First-principles data

BaPtZnIn (space group Cm) was studied in r2SCAN+SOC, where its conventional cell volume equals 212.7 Å³ and its number of formula units Z equals 2.

BiAg6Au2 (space group Immm, No. 71) was studied in DFT-r2SCAN, where its conventional cell volume equals 338.5 Å³, its number of formula units Z equals 2 and its volume per atom equals 18.81 Å³.

Within DFT-r2SCAN, WTi3O8 (space group Immm) is found to have a cell volume (24 atoms) of 257.8 Å³.

Within r2SCAN+U, FeNi3O4 (space group C2/m, No. 12) is found to have a cell volume V (Z = 2) of 150.7 Å³ and a volume per atom of 9.420 Å³.

Within DFT-r2SCAN, NbTi2Si (space group Cmcm, No. 63) is found to have a cell volume V (Z = 4) of 261.0 Å³.

Within r2SCAN+D3(BJ)-ATM, Ga3V (space group I4/mmm, No. 139) is found to have a unit cell volume (Z = 2) of 113.7 Å³.

Mn3Ni4CaO8 (space group R-3m, No. 166) was studied in DFT-r2SCAN, where its conventional cell volume (hexagonal axes) equals 484.3 Å³ and its number of atoms in the cell equals 48.

GaCoCe (space group C2/m, No. 12) was studied in DFT-PBEsol, where its volume of the unit cell (Z = 4) equals 210.6 Å³.

RuCa3 (space group Pnma, No. 62) was studied in DFT-r2SCAN, where its cell volume V equals 458.9 Å³ and its number of formula units Z equals 4.

Within MACE-MPA-0 (machine-learned potential), Sn2Pb5Se7 (space group C2/m, No. 12) is found to have a cell volume V (28 atoms) of 825.7 Å³ and a volume per atom of 29.49 Å³.

Ru2InYO7 (space group Imma, No. 74) was studied in SevenNet-l3i5 (machine-learned potential) (remark: not the ground state), where its volume of the conventional unit cell (44 atoms) equals 528.5 Å³ and its volume per atom equals 12.01 Å³.

Cu4PdZr (space group F-43m, No. 216) was studied in OFR2, where its volume of the unit cell (Z = 4) equals 318.8 Å³ and its volume per atom equals 13.28 Å³.